Computed values

According to DFT (PBEsol), Hg$_{2}$Zn$_{3}$Se$_{4}$Te in No. 160 has a volume of the unit cell (hexagonal axes) of 780.1 Å³ and a number of atoms in the cell of 30.